Simulation summary

Q: What does r²SCAN+rVV10 give for amorphous (SiO₂)₀.₆₇₅(B₂O₃)₀.₁₅₁(GeO₂)₀.₁₂(Li₂O)₀.₀₅₄ (remark: a learned potential made the glass)?
A: The mass per unit volume is 2.35 g/cc.

Q: What does r²SCAN+rVV10 give for HfNiTe₄ (P-3m1, #164)?
A: The theoretical density is 7.81 g/cc, the energy relative to competing phases is 7 meV/atom, the atomisation energy per atom is 4.21 eV/atom and the density of states at the Fermi level is 0.36 per eV per atom.

Q: What does r2SCAN give for Mg₄As₂Te (I-4m2, #119)?
A: The theoretical density is 3.34 g/cc, the energy relative to competing phases is 56 meV/atom and the atomisation energy per atom is 2.94 eV/atom.

Task: estimate the r2SCAN result for HfIn₂N₂ (P-3m1, #164).
Answer: theoretical density 8.37 g/cc, energy relative to competing phases 178 meV/atom and atomisation energy per atom 4.87 eV/atom

Q: What does r²SCAN+rVV10 give for WMnZn₂S₆ (C2, #5)?
A: The theoretical density is 4.12 g/cc, the energy relative to competing phases is 232 meV/atom and the atomisation energy per atom is 4.04 eV/atom.

Q: What does r²SCAN+rVV10 give for Zn2OS (P21)?
A: The theoretical density is 4.83 g/cc, the energy relative to competing phases is 54 meV/atom and the atomisation energy per atom is 3.59 eV/atom.

Q: What does r²SCAN+rVV10 give for Pt2ZrSe4 (P63/mmc)?
A: The theoretical density is 7.78 g/cc, the energy relative to competing phases is 168 meV/atom, the atomisation energy per atom is 4.88 eV/atom and the density of states at the Fermi level is 0.49 per eV per atom.

Q: What does r2SCAN give for BiSc₂Se (R-3m, #166)?
A: The theoretical density is 6.66 g/cc, the energy relative to competing phases is 53 meV/atom, the atomisation energy per atom is 4.50 eV/atom and the density of states at the Fermi level is 0.52 per eV per atom.

Task: estimate the r2SCAN result for BiSb₃ (R-3m, #166).
Answer: theoretical density 7.142 g/cc, mean nearest-neighbor separation 2.931 Å, a 8.776 Å, c-axis length 12.01 Å and average distance from the Bi site to its 3 nearest neighbors 3.008 Å

Task: estimate the r2SCAN result for MoAg₂O₄ (Fd-3m, #227).
Answer: theoretical density 6.20 g/cc, energy relative to competing phases -24 meV/atom and atomisation energy per atom 4.54 eV/atom
When it is measured, the density is 6.18 g/cm³ (cubic, 298 K).

Task: estimate the r2SCAN result for amorphous Ni59Nb28Si13 (remark: a learned potential made the glass).
Answer: density (d) 8.356 g/cc and formation energy per atom (E_form) -0.267 eV/atom

Task: estimate the r2SCAN result for ZrNiAl (P-62m).
Answer: theoretical density 6.18 g/cc, energy relative to competing phases -60 meV/atom, atomisation energy per atom 5.32 eV/atom and density of states at the Fermi level 0.35 per eV per atom

Q: What does PBEsol give for SiTeS (P2₁/c, #14)?
A: The theoretical density is 3.59 g/cc and the energy relative to competing phases is 39 meV/atom.

Q: What does r2SCAN give for Ra3Si4P6 (P21/m)?
A: The theoretical density is 4.89 g/cc, the energy relative to competing phases is -2 meV/atom and the atomisation energy per atom is 4.09 eV/atom.

Task: estimate the r²SCAN+rVV10 result for amorphous In₂O₃–Al₂O₃ (95 mol% In₂O₃, 5 mol% Al₂O₃) (remark: a learned potential made the glass).
Answer: mass per unit volume 6.73 g/cc

Task: estimate the r²SCAN+rVV10 result for Cd₂Ca₂As₂S (R-3m, #166).
Answer: theoretical density 4.88 g/cc, energy relative to competing phases 31 meV/atom and atomisation energy per atom 3.54 eV/atom

Q: What does r2SCAN give for CdAuAgLa₂ (Cmmm, #65)?
A: The theoretical density is 8.55 g/cc, the energy relative to competing phases is 16 meV/atom, the atomisation energy per atom is 3.61 eV/atom and the density of states at the Fermi level is 0.87 per eV per atom.

Task: estimate the r2SCAN result for Sc₂Te₃ (C2/c, #15).
Answer: theoretical density 5.165 g/cc, mean nearest-neighbor separation 2.903 Å, a 7.259 Å, cell parameter along the b axis 12.44 Å, c-axis length 7.143 Å and angle β between the conventional lattice vectors a and c 109.6 deg
When Sc2Te3 (Sc2Te3 type, rhombohedral, R-3m) is measured, the density is 5.26 g/cm³ (298 K).

Q: What does r2SCAN give for Au₂Ag₅Pd₂ (P-1, #2)?
A: The theoretical density is 12.65 g/cc, the energy relative to competing phases is 8 meV/atom, the atomisation energy per atom is 3.36 eV/atom and the density of states at the Fermi level is 0.27 per eV per atom.

Q: What does r2SCAN give for YPdHgTe (Cmcm) (no spin)?
A: The theoretical density is 9.33 g/cc, the atomisation energy per atom is 3.58 eV/atom and the density of states at the Fermi level is 0.47 per eV per atom.

Task: estimate the r²SCAN+rVV10 result for amorphous (SiO₂)₀.₅₆(CaO)₀.₃₄₁(P₂O₅)₀.₀₉₉ (remark: a learned potential made the glass).
Answer: mass per unit volume 2.59 g/cc

Task: estimate the r2SCAN result for PtLa₂Ge₃ (Fmmm, #69).
Answer: theoretical density 8.22 g/cc

Q: What does r²SCAN+rVV10 give for NaReO4 (I41/a)?
A: The theoretical density is 5.68 g/cc, the energy relative to competing phases is -192 meV/atom and the atomisation energy per atom is 5.42 eV/atom.
Experimentally, it has a density of 5.39 g/cm³.

Task: estimate the r²SCAN+rVV10 result for TaSnO₄ (C2/c, #15).
Answer: theoretical density 7.96 g/cc, energy relative to competing phases 3 meV/atom and atomisation energy per atom 6.45 eV/atom

Task: estimate the r²SCAN+rVV10 result for amorphous (TiO₂)₀.₈₅₁(Al₂O₃)₀.₁₄₉ (remark: a learned potential made the glass).
Answer: density (d) 3.804 g/cc, elastic modulus (E) 143.016 GPa, mean coordination of the cations 5.505, avg. bond length 1.923 Å and formation energy per atom (E_form) -3.274 eV/atom

Task: estimate the HSE06+D3 result for In7Sb25S48 (Cm) (no spin).
Answer: theoretical density 4.58 g/cc

Q: What does r²SCAN+rVV10 give for amorphous Zr46Sc22Hf18Al14 oxide (remark: a learned potential made the glass)?
A: The mass per unit volume is 5.66 g/cc.

Q: What does r2SCAN give for Ba2Sn (Fm-3m)?
A: The theoretical density is 4.37 g/cc, the energy relative to competing phases is 44 meV/atom and the atomisation energy per atom is 3.17 eV/atom.

Task: estimate the r²SCAN+rVV10 result for amorphous Si₂₄Te₁₀Se₁₃S₅₃ (at.%) (remark: a learned potential made the glass).
Answer: density (d) 2.640 g/cc, elastic modulus (E) 12.347 GPa, average coordination number Z 2.500, avg. bond length 2.216 Å and formation energy per atom (E_form) -0.413 eV/atom

Task: estimate the r2SCAN result for LaAs₂P₃ (P2₁/m, #11).
Answer: theoretical density 4.70 g/cc, energy relative to competing phases 11 meV/atom and atomisation energy per atom 3.96 eV/atom

Q: What does r²SCAN+rVV10 give for amorphous Si26Ag24Te50 (remark: a learned potential made the glass)?
A: The density (d) is 5.696 g/cc, the elastic modulus (E) is 33.302 GPa, the average coordination number Z is 3.963, the avg. bond length is 2.708 Å and the formation energy per atom (E_form) is 0.041 eV/atom.

Task: estimate the r2SCAN result for NiTlSe (C2/m).
Answer: theoretical density 8.447 g/cc, mean nearest-neighbor separation 2.458 Å, a 12.61 Å, cell parameter along the b axis 3.559 Å, c-axis length 6.000 Å and angle β between the conventional lattice vectors a and c 92.63 deg